compound; space group; theory; remark; result
Cd15SnTe16; I-43m; r²SCAN+rVV10; -; "unit-cell volume 2255 Å³; number of formula units Z 2; volume per atom 35.23 Å³"
CaEu2Ag2; R-3; DFT (r2SCAN); -; "volume of the conventional unit cell (hexagonal axes) 1382 Å³; number of atoms in the cell 45"
Fe2Be3B; P63/mmc; DFT (r2SCAN); -; "conventional cell volume 97.32 Å³; number of atoms in the cell 12"
SnBiAs; C2/m; r²SCAN+rVV10; -; "conventional cell volume 344.4 Å³; number of atoms in the cell 12; volume per atom 28.70 Å³"
LiH2I; P21/m; HSE06+D3; doubtful; unit cell volume (8 atoms) 155.2 Å³
CaMnHf2Se6; P2/m; DFT (r2SCAN); -; cell volume V (Z = 8) 2022 Å³
CsCl-type PdCu; -; MEAM (force field); -; "conventional cell volume 25.41 Å³; number of formula units Z 1; volume per atom 12.70 Å³"
Li2FeTiO4; Cm; hybrid DFT (HSE06); -; unit cell volume (16 atoms) 146.7 Å³
InAl3Se4; P63mc; rVV10; -; "volume of the unit cell 429.5 Å³; number of formula units Z 2"
Pb2SeTe; P4/mmm; DFT (r2SCAN); -; "cell volume 129.3 Å³; number of atoms in the cell 4"
CuCl2; I41/a; r²SCAN+rVV10; -; "cell volume 501.4 Å³; number of formula units Z 8"
Cs2HfI6; Fm-3m; optB88-vdW; -; "volume of the unit cell 1599 Å³; number of formula units Z 4"
BaCa3Mg4P4H4; I4mm; PET-OMat-S (machine-learned potential); -; volume of the unit cell (32 atoms) 602.6 Å³
matlockite-type SrFBr; P4/nmm; CHGNet 0.3.0+D3(BJ) (machine-learned potential); -; "volume of the unit cell 131.2 Å³; number of atoms in the cell 6"
Y2Ni3Cu; P63/mmc; DFT-PBEsol; -; "unit cell volume 181.2 Å³; number of atoms in the cell 12"
UAsSe; P4/nmm; PET-OMat-S (machine-learned potential); -; cell volume V (6 atoms) 132.3 Å³
Tl2MnOsO6; Fm-3m; r²SCAN+U; -; "unit-cell volume 533.6 Å³; number of atoms in the cell 40"
Ge4C; R3m; GFN1-xTB (tight binding); -; volume of the unit cell (hexagonal axes, Z = 6) 594.4 Å³
CaLa2TiO6; R-3; DFT-PBEsol; -; "unit-cell volume (hexagonal axes) 401.9 Å³; number of atoms in the cell 30; volume per atom 13.40 Å³"
Y3Au2Zn; P4/mmm; DFT (r2SCAN); -; "volume of the conventional unit cell (6 atoms) 137.3 Å³; volume per atom 22.88 Å³"
KAuSi2; P4/mmm; DFT (r2SCAN); -; unit cell volume (Z = 1) 166.8 Å³
ZnSiO3; Amm2; DFT-PBEsol; -; "cell volume V 130.6 Å³; number of atoms in the cell 10; volume per atom 13.06 Å³"
Y6Pd2LiZn3; I4mm; MACE-MPA-0 (machine-learned potential); -; unit cell volume (Z = 2) 547.1 Å³
Sc4SnN2S; P-6m2; DFT (r2SCAN); -; conventional cell volume (Z = 1) 125.3 Å³
SrCaZn2Te2O10; C2; DFT (r2SCAN); -; volume of the conventional unit cell (32 atoms) 423.8 Å³
Cr4Pt15Cu; P4/mmm; DFT (r2SCAN); -; "unit cell volume 295.6 Å³; number of formula units Z 1"
KPb2O6I; Fm-3m; MACE-MPA-0 (machine-learned potential); -; "unit-cell volume 641.3 Å³; number of formula units Z 4"
GaAl2P2N; Imm2; PET-OMAD-S (machine-learned potential); -; volume of the unit cell (Z = 2) 200.5 Å³
Hf3Ga2Ge2SiTe; I-4m2; r²SCAN+rVV10; -; unit cell volume (36 atoms) 662.0 Å³
Zr2In; P63/mmc; DFT (r2SCAN); -; "unit cell volume 134.2 Å³; number of atoms in the cell 6"
V2Al; I4/mmm; HSEsol; -; "unit cell volume 81.63 Å³; number of formula units Z 2"
Fe2CoPd; Pmmm; DFT-PBEsol; -; "cell volume (12 atoms) 145.9 Å³; volume per atom 12.16 Å³"